Calculated properties

compound; symmetry; functional; result
Ta4Sb; I4/m; r2SCAN; "unscreened plasma energy of free electrons 3.11 eV; least unscreened plasma energy over polarisations 2.36 eV; lowest plasmon 20.91 eV; sunlight absorbed by an opaque piece 42 %; daylight through a 10 nm film 17 %; width of hyperbolic range 0.00 eV"
C16H8Br4I3S12; P-1; r2SCAN+rVV10; "unscreened plasma energy of free electrons 0.74 eV; least unscreened plasma energy over polarisations 0.05 eV; lowest plasmon 0.48 eV; interband onset 1.12 eV; width of clear window above plasmon 0.64 eV; sunlight absorbed by an opaque piece 82 %"
Ba2PdSi; Amm2; r2SCAN; "unscreened plasma energy of free electrons 2.02 eV; least unscreened plasma energy over polarisations 1.13 eV; lowest plasmon 8.45 eV; sunlight absorbed by an opaque piece 56 %; daylight through a 10 nm film 33 %; width of hyperbolic range 0.00 eV"
Sr2MgPt2; Immm; r2SCAN; "unscreened plasma energy of free electrons 4.60 eV; least unscreened plasma energy over polarisations 3.59 eV; lowest plasmon 6.74 eV; plasmonic quality −ε1/ε2 at 633 nm 0.29; sunlight absorbed by an opaque piece 46 %; daylight through a 10 nm film 45 %"
Y4NiTe2Se; P2/m; r2SCAN+rVV10; "unscreened plasma energy of free electrons 2.36 eV; least unscreened plasma energy over polarisations 1.98 eV; lowest plasmon 15.43 eV; sunlight absorbed by an opaque piece 61 %; daylight through a 10 nm film 51 %; width of hyperbolic range 0.00 eV"
Ta4WMo3; Pmmm; r2SCAN; "unscreened plasma energy of free electrons 7.61 eV; least unscreened plasma energy over polarisations 7.19 eV; lowest plasmon 14.94 eV; plasmonic quality −ε1/ε2 at 633 nm 0.18; sunlight absorbed by an opaque piece 34 %; daylight through a 10 nm film 27 %"
La8As3Se4S; R-3m; r2SCAN+rVV10; "unscreened plasma energy of free electrons 3.91 eV; least unscreened plasma energy over polarisations 3.65 eV; lowest plasmon 1.63 eV; width of clear window above plasmon 0.12 eV; sunlight absorbed by an opaque piece 55 %; daylight through a 10 nm film 73 %"
Y3Mg4S8; C2/m; r2SCAN; "unscreened plasma energy of free electrons 2.55 eV; least unscreened plasma energy over polarisations 1.48 eV; lowest plasmon 1.27 eV; interband onset 3.77 eV; width of clear window above plasmon 2.51 eV; sunlight absorbed by an opaque piece 78 %"